[AMSET without the carriers' screening of phonons (r²SCAN's bands fitted to HSE06's, with spin-orbit coupling)] Ba2CeS4 (Pbam): n-type carrier mobility at 900 K computed with AMSET = 0.0 cm² V⁻¹ s⁻¹, (S²σ)_max (n-type, T = 900 K, AMSET) = 0.5 μW/(cm K²), AMSET thermopower at n = 10¹⁹ cm⁻³ and T = 900 K = -609 μV K⁻¹, maximum n-type thermoelectric figure of merit at 900 K for an assumed κL = 0.04, electron mobility μe at 900 K along the second-highest-mobility axis (AMSET) = 0.0 cm² V⁻¹ s⁻¹, polar optical phonon scattering rate of electrons in the pure crystal at 900 K = 1617.8 per ps